When Cs2InGaF6 (Fm-3m) is calculated with HSE06 under pressure (with r²SCAN's cells and pressures), the dE_g/d ln V of the lowest direct gap (HSE06) is 2.51 eV.